Computed values

Within HSE06 with r2SCAN's spin-orbit shift, MoSi2N4 on Bi2Te3 is found to have a calculated upper sheet's gap of 2.40 eV. a BiOBr/Bi2Te3 heterobilayer was studied in HSE06 with r2SCAN's spin-orbit shift, where its calculated upper sheet's gap equals 3.08 eV.